trigonal TiCrSe$_2$ [P-31m] by BLYP (remark: doubtful; another spin order may be lower) -> net moment 2.19 μB/formula unit